First-principles data

Nb5VN3 (space group Cm) by PBE => unit cell volume 235.2 Å³, number of formula units Z 2
Hf2Ti2NbN5 (space group Imm2) by r²SCAN => unit cell volume (20 atoms) 213.3 Å³
chalcopyrite ZnGeP2 (space group I-42d) by GAM => unit cell volume (16 atoms) 328.0 Å³
MgAl (space group P2/m) by MACE-MPA-0 (machine-learned potential) => unit cell volume 117.7 Å³, number of atoms in the cell 6
rock-salt cadmium telluride by r²SCAN => unit cell volume (8 atoms) 225.3 Å³, volume per atom 28.16 Å³
Ag2As3Se6 (space group C2/m) by r²SCAN => unit cell volume (Z = 2) 494.8 Å³
YMg5Al9C10 (space group Cm) by r2SCANh => unit cell volume 592.5 Å³, number of atoms in the cell 50
Pr2CuScO6 (space group P21/c) by r²SCAN => unit cell volume 247.0 Å³, number of formula units Z 2